Ce5Ru3Al2 in R3, #146 / DFT-r2SCAN / E_hull: 28 meV atom⁻¹ / E_coh: 5.09 eV/atom / density of states at the Fermi level: 1.15 per eV per atom / unrenormalized Sommerfeld coefficient γ_0: 27.2 mJ/(mol K²) / ρ: 7.64 g/cm^3